We ran r2SCAN+U shifted to the HSE06 gap on natrochalcite-type NaNi2Mo2O10H3 and found that its refractive index n (λ → ∞) is 1.96, its optical permittivity ε_opt is 3.86, its index of refraction at 589 nm is 2.01, its Δn(λ → ∞) is 0.097, its double refraction for 589 nm light is 0.105 and its Abbe number V_d is 28.
We ran r2SCAN shifted to the HSE06 gap on Al3O3N in #166 and found that its refractive index n (λ → ∞) is 1.80, its optical permittivity ε_opt is 3.22, its index of refraction at 589 nm is 1.81, its Δn(λ → ∞) is 0.016, its double refraction for 589 nm light is 0.017 and its Abbe number V_d is 67.
When C9H12O8Zn in #2 is calculated with r2SCAN+rVV10 shifted to the HSE06 gap, the refractive index n (λ → ∞) is 1.70, the optical permittivity ε_opt is 2.90, the index of refraction at 589 nm is 1.75, the Δn(λ → ∞) is 0.318, the double refraction for 589 nm light is 0.359 and the Abbe number V_d is 22.
We ran r2SCAN+U+rVV10 shifted to the HSE06 gap on CuFe2Cl6 in #9 and found that its refractive index n (λ → ∞) is 2.16, its optical permittivity ε_opt is 4.67, its index of refraction at 589 nm is 1.59, its Δn(λ → ∞) is 0.489, its double refraction for 589 nm light is 0.673 and its direct absorption edge (α = 1 μm⁻¹) is 1.36 eV.